Calculated properties

Calculations on In31MoSe40S8 in P1 with r2SCAN+rVV10 yield a unit cell volume (80 atoms) of 2002 Å³.
With r²SCAN, we obtain for SrPtSn in Pnma a unit cell volume (Z = 4) of 292.7 Å³.
Calculations on SnWO₅ in I4mm with PET-MAD-S 1.6 (machine-learned potential) yield a volume of the conventional unit cell of 258.0 Å³, a number of formula units Z of 2 and a volume per atom of 18.43 Å³.
With HISS, we obtain for Rb₄IrS₄ in C2/m (remark: not the ground state) a cell volume (18 atoms) of 578.9 Å³.
With SOGGA, we obtain for Ga3Al2P4N in R3m a cell volume (hexagonal axes) of 549.4 Å³, a number of formula units Z of 3 and a volume per atom of 18.31 Å³.
With r2SCAN+D4, we obtain for rhombohedral LaGaO₃ in R3̄c a volume of the unit cell (hexagonal axes, 30 atoms) of 351.0 Å³.
With HSE06, we obtain for In₃Sn in Pm3̄m a volume of the conventional unit cell of 108.6 Å³ and a number of formula units Z of 1.
Calculations on Cr₅Si in Cmmm with PBEsol yield a unit cell volume (12 atoms) of 133.8 Å³.
With LDA, we obtain for Zr3S4Se2 in C2/m a conventional cell volume of 395.5 Å³ and a number of formula units Z of 2.
Calculations on MgCu₂Zn₄ in I4/mmm with r2SCAN+D4 yield a cell volume V (14 atoms) of 196.2 Å³.
With r²SCAN, we obtain for CaLaAgF₆ in P3 a unit cell volume (Z = 1) of 123.7 Å³ and a volume per atom of 13.74 Å³.
With r²SCAN, we obtain for USeS in Pnma a unit cell volume (Z = 4) of 267.6 Å³.
Calculations on Ca₃LaSe₄ in Cmmm with r²SCAN yield a volume of the conventional unit cell (16 atoms) of 428.1 Å³ and a volume per atom of 26.76 Å³.
With PBEsol, we obtain for Ti3Te4 in C2/m a cell volume of 321.8 Å³, a number of formula units Z of 2 and a volume per atom of 22.99 Å³.
Calculations on LuRh₃ in Pm3̄m with r²SCAN yield a conventional cell volume of 62.72 Å³, a number of atoms in the cell of 4 and a volume per atom of 15.68 Å³.
With PET-OMat-S (machine-learned potential), we obtain for ScSnN in P6̄m2 a conventional cell volume of 107.8 Å³ and a number of formula units Z of 2.